Compound, Symmetry, Theory, Remark, Formation energy [eV/atom]
Al5PAs2Sb2, I-4m2, WC, doubtful: it includes the strain energy of another functional's geometry, -0.3
CsNi2S3, P-3m1, r²SCAN, -, -0.8